Simulation summary

1. gallium monoarsenide, Cu_Ga-As_Ga pair: hybrid DFT (HSE06) (remark: shallow levels aren't counted) highest stable charge 1 e, lowest stable charge -1 e
2. 4H-carborundum, Sc_Si-Al_Si pair: hybrid DFT (HSE06) (remark: shallow levels aren't counted) highest stable charge 0 e, lowest stable charge -2 e